Simulation summary

* Ge3 La3 Zn2 (Cmcm, no. 63): r2SCAN meta-GGA saturation magnetisation μ_0M_s 0.056 T, Fermi-level spin polarization 6 %
* F9 Hg2 K3 Li1 (P-3m1, no. 164): r2SCAN meta-GGA saturation magnetisation μ_0M_s 0.050 T, Fermi-level spin polarization -99 %